{"formula": "CuPtO₂", "sg": "No. 53", "xc": "r2SCAN", "bulk modulus [GPa]": 183}
{"formula": "AlWCN", "sg": "No. 156", "xc": "PET-OMAD-S (machine-learned potential)", "bulk modulus [GPa]": 217}
{"formula": "InLu₃O₆", "sg": "No. 6", "xc": "SevenNet-0 (machine-learned potential)", "bulk modulus [GPa]": 145}
{"formula": "InGaAlAs₃", "sg": "No. 8", "xc": "MACE-MPA-0 (machine-learned potential)", "bulk modulus [GPa]": 62}
{"formula": "Sc₂GeF₈", "sg": "No. 12", "xc": "r2SCAN+rVV10", "bulk modulus [GPa]": 44}
{"formula": "Hf₂ZrTa₃N₆", "sg": "No. 156", "xc": "PET-MAD-S 1.6 (machine-learned potential)", "bulk modulus [GPa]": 247}
{"formula": "LiAg3ZnAl", "sg": "I4/mmm", "xc": "r2SCAN", "bulk modulus [GPa]": 89}
{"formula": "FeMnB₂", "sg": "No. 31", "xc": "PET-OMat-S (machine-learned potential)", "bulk modulus [GPa]": 243}